N2 Sr1 Ti1 [P4/nmm] | r2SCAN+rVV10 | shear modulus of elasticity 56 GPa | E 147 GPa
BaZr4(AsO4)6 [R-3] | DFT-r2SCAN | occupation n_5p per Ba atom 5.9 | barium 5p band centre (filled states only, valence band top at zero) -10.19 eV | occupation n_4d per Zr atom 1.7 | zirconium 4d band centre (filled states only, valence band top at zero) -3.05 eV | occupation n_4s per As atom 0.5 | arsenic 4s band centre (filled states only, valence band top at zero) -7.98 eV
Ba3 O5 Si1 [I4/mcm], Al substitutional on Si (AlSi), in the growth that favours it most | r2SCAN with HSE06 band edges (remark: further charges may be stable) | formation energy for EF in the middle of the band gap -1.53 eV
Sb1 Ti1 V1 [I4/mmm] | DFT-r2SCAN | formation energy per atom -0.42 eV atom⁻¹
As1 Br6 Li1 Tl2 [R-3] | r2SCAN+rVV10 | modulus of the bromine nuclear quadrupole coupling e²Qq/h 216 MHz | highest-frequency Br NQR line 108 MHz
Ga1 Ge1 O3 [P-31m] | DFT-r2SCAN | B/G 2.15 | longitudinal wave speed cL 6.60 km s⁻¹ | transverse sound velocity 3.53 km s⁻¹ | average speed of sound 3.95 km s⁻¹ | characteristic Debye temperature Θ 507 K | lower limit of lattice thermal conductivity 1.4 W m-1 K-1
Pt [R-3m] | DFT-r2SCAN | σ_abs/V for a small spherical nanoparticle in water at λ = 400–700 nm 12 μm²/μm³ | σ_abs/V for a small spherical nanoparticle in water at λ = 700–1350 nm 1.8 μm²/μm³
Cu4 Ga3 Sn1 Y2 [P-4m2] | DFT-r2SCAN | plasma energy ħω_p 5.49 eV | Fermi-surface rms average of vF 7.09 ×10⁵ m/s | product of electrical resistivity ρ and carrier mean free path λ 12.1 ×10⁻¹⁶ Ω m² | lowest plasma frequency ωp 4.71 eV | largest principal plasma frequency 5.84 eV | ρ0λ along the best axis 10.7 ×10⁻¹⁶ Ω m²
SrAg2Se2 [P-3m1], holes | HSE06+SOC | thermopower S with 1e+18 carriers/cm³ at 300 K 442 μV/K | thermopower S with 1e+19 carriers/cm³ at 300 K 265 μV/K | thermopower S with 1e+20 carriers/cm³ at 300 K 153 μV/K | thermopower S with 1e+21 carriers/cm³ at 300 K 50 μV/K
Nb3W2Mo2 [R-3m] | PET-OMAD-S (machine-learned potential) (remark: without LO-TO splitting) | maximum zone-center phonon frequency (no LO-TO splitting) 237 cm^-1
Fe4AlGe [C2/m] | DFT-PBEsol | average current spin polarisation with electron–phonon scattering alone 69 % | maximum spin polarization of the phonon-limited current over all directions 74 % | absolute value of the average spin polarisation of the phonon-limited current 69 % | phonon contribution to the resistivity at T = 300 K along the best-conducting axis 10.01 uOhm cm
TiCo2/3C-SiC(100) Schottky junction | DFT-r2SCAN | interfacial energy σ 1.55 J/m²